Simulation summary

* triclinic AlAsGa₂Te₃ (P1), (101) surface: DFT-r2SCAN surface energy σ 0.4 J m⁻²
* trigonal ordered ZnS₀.₅Se₀.₃₇₅Te₀.₁₂₅ (P3m1), neutral Se vacancy (site 2 of 3), 48-atom cell, chemical potentials of the pure elements: PET-OMAD-S+D3(BJ) (machine-learned potential) ΔE_f 3.1 eV
* tetragonal Co₂IrTi (P4/mmm): DFT-r2SCAN density of states at the Fermi energy including spin-orbit interaction 0.67 per eV per atom, E_coh with spin-orbit coupling 5.47 eV per atom
* arsenopyrite-type RuSSb: HSE06 with spin–orbit coupling undoped electrical conductivity over relaxation time along the best-conducting direction at 900 K 0.0015 ×10¹⁸ per Ω m s, undoped electrical conductivity normalised by relaxation time τ (second principal axis, 900 K) 0.0012 ×10¹⁸ per Ω m s, relaxation-time-normalized conductivity at 900 K (undoped, third-highest principal value) 0.00091 ×10¹⁸ per Ω m s
* rhombohedral AuBa₂O₆Sc (R3̄m): DFT-r2SCAN energy offset between the first and second valence bands 0.02 eV
* Ge5SeS4 (C2/m), (40-1) surface, ending in S (out of SeS4) over 3 Ge (out of 5 Ge) and SeS4 and, on the other side, ending in 2 Ge (out of 5 Ge) over SeS3 (out of SeS4) and 5 Ge: DFT-r2SCAN average surface formation energy 0.28 J m⁻², mean tensile surface stress τ (in-plane average) 0.4 N/m
* Sr2FeWO6 (P21/c): r2SCAN+U net magnetic moment μ 0.0 μ_B/atom
* monoclinic CrHfSb₄ (Cm): DFT-r2SCAN abs(C_Q) for Cr 5.02 MHz, frequency of the uppermost Cr NQR line 2.55 MHz
* Ca(H2PO2)2 (C2/c): r2SCAN+rVV10 E above hull 52 meV atom⁻¹, cohesive energy E_c 4.37 eV per atom, crystallographic density D_x 2.10 g/cm^3 [observed: density 2.02 g/cm³ (monoclinic)]
* orthorhombic Ru₅Ta₆W (Immm): DFT-r2SCAN lightness (L*) 79, CIELAB a* 0.00, CIE b* -3, chroma C* 3
* BaSrTa2O7 (Immm), at 300 K: DFT-r2SCAN median v_g of heat-carrying phonons along the κ_max direction 2.2 km/s, median lifetime of heat-carrying phonons along the direction of highest thermal conductivity 3.6 ps
* monoclinic Na₂Sc₂Se₆Zr (C2/m): r2SCAN+rVV10 shifted to the HSE06 gap calculated absorption onset relative to the band gap 0.81 eV, E_onset (direct absorption, α = 10/μm) 2.63 eV, α_dir(589 nm) 0.00 per μm, ideal PCE at 0.5 μm absorber thickness (direct transitions only) 7.2 %